Simulation summary

Ti2Fe3Al in P4/mmm, 57Fe Mössbauer resonance by DFT (r2SCAN) => site-averaged ⁵⁷Fe isomer shift δ_IS referenced to bcc iron -0.12 mm/s